First-principles data

K2TlInTe4 [I-42m, #121]
functional: r²SCAN+rVV10
field gradient Vzz (In): -1.84 ×10²¹ V/m²
field gradient's asymmetry (In): 0.00
quadrupole coupling size (In): 34.4 MHz
highest NQR line (In): 5.73 MHz
field gradient Vzz (Te): -42.0 ×10²¹ V/m²
field gradient's asymmetry (Te): 0.40

KMnBr4 [P-1, #2]
functional: r²SCAN+U+rVV10
field gradient Vzz (K): -1.19 ×10²¹ V/m²
field gradient's asymmetry (K): 0.60
quadrupole coupling size (K): 1.73 MHz
highest NQR line (K): 0.915 MHz
field gradient Vzz (Mn): -0.76 ×10²¹ V/m²
field gradient's asymmetry (Mn): 0.30

Y2CoSi3 [Fmmm, #69]
functional: r2SCAN
field gradient Vzz (Co): 3.31 ×10²¹ V/m²
field gradient's asymmetry (Co): 0.47
quadrupole coupling size (Co): 33.6 MHz
highest NQR line (Co): 7.04 MHz

Ca3IrAg [Fmmm, #69]
functional: r2SCAN
field gradient Vzz (Ag): 2.92 ×10²¹ V/m²

Ca5Ag2Au2 [Cmce, #64]
functional: r2SCAN
field gradient Vzz (Ag): -1.08 ×10²¹ V/m²

K2SrTh2Mo6O24 [P-1, #2]
functional: r2SCAN
field gradient Vzz (Sr): 2.59 ×10²¹ V/m²
field gradient's asymmetry (Sr): 0.79
quadrupole coupling size (Sr): 19.1 MHz
highest NQR line (Sr): 3.02 MHz

RhPt3Zn [Cmcm, #63]
functional: r2SCAN
field gradient Vzz (Zn): -0.81 ×10²¹ V/m²
field gradient's asymmetry (Zn): 0.47
quadrupole coupling size (Zn): 2.38 MHz
highest NQR line (Zn): 0.685 MHz

HfVRh4Zn2 [P4/mmm, #123]
functional: r2SCAN
field gradient Vzz (Hf): 0.51 ×10²¹ V/m²
field gradient's asymmetry (Hf): 0.00
quadrupole coupling size (Hf): 41.6 MHz
highest NQR line (Hf): 8.91 MHz
field gradient Vzz (V): 0.41 ×10²¹ V/m²
field gradient's asymmetry (V): 0.00